DFT results

ScMgIn (P6_3/mmc)
functional: DFT-r2SCAN
bulk elastic modulus: 62 GPa

Hf2ZrN (C2)
functional: DFT-PBEsol
polycrystalline longitudinal elastic wave velocity vl: 4.816 km s⁻¹
shear sound speed (polycrystalline): 2.623 km s⁻¹
θD from the mean sound velocity: 337.2 K

SrZnAl (Pnma)
functional: DFT-r2SCAN
⟨q_Bader⟩(Sr): 1.29 e
⟨q_Bader⟩(Zn): -1.04 e
⟨q_Bader⟩(Al): -0.25 e

antifluorite Rb2Se (Fm-3m), (110) surface, ending in Rb2Se over Rb2Se
functional: r2SCAN+rVV10
surface formation energy: 0.30 J/m²

Dy2Co2Sn (Immm), (001) surface
functional: RPBE
RPBE adsorption energy of N: -1.20 eV

MgNi2In2 (P-3m1)
functional: DFT-r2SCAN
reflectance (λ = 450 nm): 48 %
reflectance (λ = 550 nm): 45 %
reflectance (λ = 633 nm): 39 %
reflectance (λ = 650 nm): 40 %

Ge3MoTe3O2F16 (P1)
functional: r2SCAN+rVV10
theoretical density: 4.44 g/cm³
E_hull (compound itself excluded from the hull): 3 meV per atom
cohesive energy per atom: 4.09 eV per atom

HfZr4Zn3 (P4/mmm)
functional: r2SCAN-L
remark: doubtful: it relaxed to a cell whose proportions differ from the given one's by over 8%
calculated E_gap: 0.00 eV

C9H13Cl2CoNS2 (P-1)
functional: DFT-HSE06
calculated E_gap: 3.51 eV

Ba2Au15Sn2 (R-3m)
functional: DFT-r2SCAN
ħω_p (intraband, unscreened): 3.78 eV
smallest principal Drude plasma energy ħω_p: 3.10 eV
−Re(ε)/Im(ε) at a wavelength of 633 nm: 0.68
αs (opaque sample): 34 %
fraction of daylight transmitted by a 10-nm-thick film: 36 %
spectral extent of optical hyperbolicity: 0.00 eV

V3Ni4Si4 (Immm)
functional: DFT-r2SCAN
n(V 3d) per atom summed over filled states: 4.0
normalized first moment of the occupied V 3d projected density of states about EF: -1.87 eV
n(Ni 3d) per atom summed over filled states: 8.9
normalized first moment of the occupied Ni 3d projected density of states about EF: -2.69 eV
n(Si 3p) per atom summed over filled states: 3.1
normalized first moment of the occupied Si 3p projected density of states about EF: -4.19 eV

LaY6Ni3 (Cmc2_1)
functional: DFT-r2SCAN
saturation magnetisation μ_0M_s: 0.018 T
Fermi-level spin polarization: -6 %